| crystal | space group | theory | volume [Å³/atom] |
|---|---|---|---|
| hexagonal SnLiN | No. 186 | rev-vdW-DF2 | 15.2 |